Simulation summary

Within DFT-HSE06, Nd3O6Pb in R-3 (remark: 4f levels left out) is found to have a theoretical smallest direct gap of 3.06 eV and a theoretical energy gap including spin-orbit interaction of 2.91 eV. Within DFT-r2SCAN, F15Hf3In in R-3c is found to have an avg. on-site spring constant k of In of 338 N/m, an avg. on-site spring constant k of Hf of 435 N/m and an avg. on-site spring constant k of F of 141 N/m. Within r2SCAN+rVV10 with HSE06 band edges, a fluorine-for-selenium substitution in Ag2CdS2Se2Sn in Fmm2 (remark: further charges may be stable) is found to have a (+/−) charge transition level above the VBM of 0.80 eV and a (+/−) charge transition level below the CBM of 0.11 eV. A neutral molybdenum-site vacancy (next to 5 S and 1 Se) in Mo3NbS7Se in Cm (supercell of 24 atoms) was studied in r2SCAN+D3(BJ) (remark: doubtful: the cell, or its vacuum, may be too small for this result), where its D(E) averaged from about 0.4 eV below to about 0.4 eV above EF equals 0.408 states/eV per atom. Co2RhTa2 in P4/mbm was studied in DFT-r2SCAN, where its average partial charge on tantalum by Bader partitioning equals 1.31 e, its average partial charge on cobalt by Bader partitioning equals -0.91 e and its average partial charge on rhodium by Bader partitioning equals -0.81 e. Ba2GeIn3Zn4 in P-4m2 was studied in DFT-r2SCAN, where its position of the reflectivity dip equals 490 nm and its minimum reflectance of the dip equals 52 %. Within r2SCAN+rVV10 shifted to the HSE06 gap, HgCd2Te3 in Cmc21 is found to have a refractive index in the long-wavelength limit of 2.86, an ε_inf of 8.21, a real part of the complex refractive index at 589 nm of 3.13, a double refraction at long wavelengths of 0.015, a birefringence value (Δn) at λ = 589 nm of 0.030 and a direct optical absorption onset E_onset at 1 μm⁻¹ of 1.12 eV. A gold-for-copper substitution in Cu2F8Mg in I422 (1 in every 8 substituted) was studied in DFT-PBEsol, where its theoretical largest spacing between adjacent energy levels near the Fermi level equals 0.534 eV and its theoretical HOMO-LUMO gap equals 0.534 eV. As3Ga2In2P in Pmm2 was studied in PET-OMAD-S (machine-learned potential), where its wavenumber of the lowest-lying optical phonon at the Brillouin zone centre (negative if imaginary) equals 47.88 cm^-1. YbF3 (ytterbium fluoride) in Pnma (temperature: 300 K) was studied in DFT-r2SCAN, where its 50% thermal conductivity accumulation frequency equals 55 cm^-1 and its 90% thermal conductivity accumulation frequency equals 171 cm^-1. orthorhombic CaO3V in Pnma was studied in r2SCAN+U, where its nearest-neighbour bond length d(V–O) equals 1.85 Å and its nearest-neighbour bond length d(Ca–O) equals 2.33 Å. LaMgPtZn2 in Imm2 was studied in DFT-r2SCAN, where its heat of formation equals -0.64 eV atom⁻¹. Within DFT-PBEsol, BiO6Pb2Ta in C2/m is found to have an average volume per atom of 14.9 Å³ per atom. CaSnS2F in P4/nmm was studied in r2SCAN+rVV10, where its layer strain upon isolation from the bulk equals -0.4 %, its bulk interlayer spacing equals 14.02 Å and its minimum interlayer atom–atom distance equals 3.46 Å. Within r2SCAN with HSE06 band edges, a lithium self-interstitial in Li2O2Pd in Immm (at the chemical potential limit most favorable to the defect) (remark: further charges may be stable) is found to have a defect formation energy at the valence band maximum (q = +1) of 0.12 eV and a defect formation energy at the valence band maximum (q = 0) of 2.28 eV. AgAlCd2S4 in I-42m was studied in DFT-PBEsol (remark: doubtful), where its mean clamped-ion dielectric constant equals 6.197 and its orientationally averaged refractive index in the long-wavelength limit equals 2.489. ILa5Pb3 in P63/mcm was studied in DFT-r2SCAN (remark: metallic, and in good metals electrons carry most of the heat), where its bulk/shear modulus ratio equals 1.73, its longitudinal wave velocity equals 3.34 km s⁻¹, its transverse acoustic velocity equals 1.91 km s⁻¹, its average speed of sound equals 2.12 km s⁻¹, its Debye characteristic temperature equals 196 K and its minimum lattice thermal conductivity κ_min equals 0.38 W/m-K. AlCa2GaO5 in Ima2 was studied in DFT-r2SCAN (remark: signs depend on the cell's orientation), where its linear electrooptic coefficient r13 (electronic only) equals 0.33 pm/V, its linear electrooptic coefficient r33 (electronic only) equals -0.07 pm/V, its linear electrooptic coefficient r51 (electronic only) equals 0.35 pm/V, its linear electrooptic coefficient r23 (electronic only) equals 0.13 pm/V and its linear electrooptic coefficient r42 (electronic only) equals 0.13 pm/V. Within r2SCAN+U, Cr2CuO8W in Cmmm is found to have an ε2^inter(0.5 eV) of 18, an ε2^inter(0.75 eV) of 9.2, an ε2^inter(1 eV) of 5.5, an ε2^inter(1.25 eV) of 4.6, an ε2^inter(1.5 eV) of 3.8 and an ε2^inter(2 eV) of 4.0. SbScSe3 in R3m was studied in r2SCAN and r2SCAN+rVV10 (remark: signs depend on the cell's orientation), where its 33 component of the linear electro-optic tensor r equals 18.7 pm/V, its 22 component of the linear electro-optic tensor r equals -13.6 pm/V, its 51 component of the linear electro-optic tensor r equals -9.44 pm/V and its 13 component of the linear electro-optic tensor r equals -0.87 pm/V. Within HSE06+SOC, holes in MgZnSe2 in P3m1 is found to have a S at carrier concentration 1e+18 cm⁻³ and T = 600 K of 626 μV/K, a S at carrier concentration 1e+19 cm⁻³ and T = 600 K of 429 μV/K, a S at carrier concentration 1e+20 cm⁻³ and T = 600 K of 242 μV/K and a S at carrier concentration 1e+21 cm⁻³ and T = 600 K of 90 μV/K. Within r2SCAN+rVV10, AsN2Se2 in C2/m is found to have a CIE 1976 lightness of 58, a color coordinate a* of 10, a CIELAB b* of -12 and a colour coordinate C* (CIELAB) of 16. N2Sr6Te3 in R-3c (temperature: 600 K) was studied in r2SCAN+rVV10, where its cubic anharmonic force as a percentage of the harmonic force at classical thermal displacements equals 23, its percentage of the inverse lifetime of heat-carrying phonons due to four-phonon collisions equals 13 and its wave-like tunneling share of κL in percent equals 28. Within Boltzmann equation in r2SCAN+rVV10, As4BeGe2Zn in I-42m (temperature: 750) is found to have a mean phonon Γ/ω at 750 K (r2SCAN BTE) of 1.75 % and a relative coherence contribution to the lattice thermal conductivity at 750 K (BTE, r2SCAN) of 1.41 %. FeO6RhSr3 in R-3c (temperature: 300 K) was studied in r2SCAN+U, where its cubic anharmonic force as a percentage of the harmonic force at classical thermal displacements equals 15, its percentage of the inverse lifetime of heat-carrying phonons due to four-phonon collisions equals 5 and its wave-like tunneling share of κL in percent equals 10. Mg2CdZnO4 in R3m was studied in PET-OMAD-S (machine-learned potential), where its wavenumber of the lowest-lying optical phonon at the Brillouin zone centre (negative if imaginary) equals 96.55 cm^-1, its directionally averaged lattice thermal conductivity κL at 300 K equals 5.045 W/m-K, its phonon thermal conductivity perpendicular to the c-axis at 300 K equals 6.052 W/m-K, its κL along the c axis at 300 K equals 3.032 W/m-K and its lattice thermal conductivity (κxx + κyy + κzz)/3 at 300 K with one isotope per element equals 5.114 W/m-K. Pb3Se6Sn2 in C2 was studied in PET-MAD-S 1.6 (machine-learned potential), where its average volume per atom equals 30.0 Å³ per atom. BiCu in Pmma was studied in r2SCAN+rVV10, where its energy barrier for interlayer sliding equals 2.54 meV/Å² and its sliding energy barrier (higher value if there are two interlayer gaps) equals 2.54 meV/Å². Within HSE06@PBE, Al2As3Ga4P3 in Pm (+2.4% uniaxial strain parallel to [100]) is found to have a theoretical Eg of 1.75 eV. Sr4CdF10 in I4/m was studied in DFT-HSE06, where its theoretical smallest direct gap equals 7.58 eV and its theoretical energy gap including spin-orbit interaction equals 7.51 eV. zinc-blende GaSb in F-43m was studied in DFT-r2SCAN, where its volumetric mass density equals 5.52 g/cc, its energy above the lowest-energy combination of other phases equals -235 meV atom⁻¹ and its E_coh equals 2.93 eV atom⁻¹. In the lab, GaSb (F-43m) shows a density of 5.619 g/cm³ (sphalerite) and a cohesive energy of 2.96 eV per atom (heats of formation). An oxygen-for-nitrogen substitution in CN4Si2 in Aea2 (at (0.03, 0.09, 0.06) on the 8b Wyckoff position) was studied in DFT-HSE06, where its no-phonon line energy for electron trapping by the defect in charge state +1 equals 2.98 eV and its configuration-coordinate crossing-point barrier for electron capture by the +1 charge state equals 0.01 eV.